| Compound | Symmetry | Theory | Result |
|---|---|---|---|
| BaMo6S8 | R-3 | r²SCAN | interband ε2 (0.5 eV) 13; interband ε2 (0.75 eV) 8.4; interband ε2 (1 eV) 4.2; interband ε2 (1.25 eV) 1.6; interband ε2 (1.5 eV) 0.94; interband ε2 (2 eV) 5.0 |
| Fe4Ge | I4/m | r²SCAN | interband ε2 (3 eV) 14; interband ε2 (5 eV) 7.4 |
| Hf3CN2 | Immm | r²SCAN | interband ε2 (0.5 eV) 49; interband ε2 (0.75 eV) 11; interband ε2 (1 eV) 10; interband ε2 (1.25 eV) 7.7; interband ε2 (1.5 eV) 3.4; interband ε2 (2 eV) 1.9 |
| Ir3Si2 | P-3m1 | r²SCAN | interband ε2 (3 eV) 13; interband ε2 (5 eV) 8.9 |
| La3Y2Ir2 | C2/m | r²SCAN | interband ε2 (0.5 eV) 66; interband ε2 (0.75 eV) 53; interband ε2 (1 eV) 44; interband ε2 (1.25 eV) 31; interband ε2 (1.5 eV) 23; interband ε2 (2 eV) 14 |
| FeSb2 | I4/mcm | r²SCAN | interband ε2 (0.5 eV) 72; interband ε2 (0.75 eV) 71; interband ε2 (1 eV) 49; interband ε2 (1.25 eV) 38; interband ε2 (1.5 eV) 33; interband ε2 (2 eV) 34 |
| Ti2CrSi6 | C222 | r²SCAN | interband ε2 (3 eV) 19; interband ε2 (5 eV) 23 |
| Li2Ca3N6 | Pmma | r²SCAN | interband ε2 (3 eV) 0.53; interband ε2 (5 eV) 0.93 |
| ScPtSi | Pnma | r²SCAN | interband ε2 (0.5 eV) 43; interband ε2 (0.75 eV) 23; interband ε2 (1 eV) 25; interband ε2 (1.25 eV) 23; interband ε2 (1.5 eV) 19; interband ε2 (2 eV) 13 |
| BaIn | Cmcm | r²SCAN | interband ε2 (0.5 eV) 20; interband ε2 (0.75 eV) 21; interband ε2 (1 eV) 29; interband ε2 (1.25 eV) 34; interband ε2 (1.5 eV) 23; interband ε2 (2 eV) 20 |
| Ba2ScCmO6 | Fm-3m | r²SCAN | interband ε2 (0.75 eV) 0.47; interband ε2 (1 eV) 0.69; interband ε2 (1.25 eV) 1.8 |
| ZrAu3 | Pmmn | r²SCAN | interband ε2 (0.5 eV) 42; interband ε2 (0.75 eV) 27; interband ε2 (1 eV) 28; interband ε2 (1.25 eV) 25; interband ε2 (1.5 eV) 21; interband ε2 (2 eV) 17 |